Mn-Fe-Co compound MnFeCo3 (space group P2/m, monoclinic) by r2SCAN meta-GGA => cell volume V 115.7 Å³, number of formula units Z 2
Ni-Rh-Zn compound Ni2RhZn (space group I4/mmm, tetragonal) by r2SCAN meta-GGA => cell volume V (8 atoms) 95.92 Å³
lead titanium tin oxide (Pb3Ti2SnO9) (space group Pm, monoclinic) by r2SCAN meta-GGA => cell volume V (15 atoms) 196.0 Å³
potassium calcium bismuth iodide (KCaBiI6) (space group P312, trigonal) by WC => cell volume V (9 atoms) 410.4 Å³
BiGaO3 (space group Pmc21) by SevenNet-l3i5+D3(BJ) (machine-learned potential) => cell volume V (10 atoms) 129.8 Å³
C12H8Cl2N4Ni (space group Fdd2, orthorhombic) by r²SCAN+rVV10 => cell volume V 2447 Å³, number of atoms in the cell 216, volume per atom 11.33 Å³
cobalt nickel antimonide (Co3NiSb12) (space group R-3, rhombohedral) by DFT (PBE) => cell volume V (hexagonal axes, Z = 3) 1147 Å³
Al4Te2SeS (space group P3m1, trigonal) by PBE+D3(BJ) => cell volume V (8 atoms) 212.8 Å³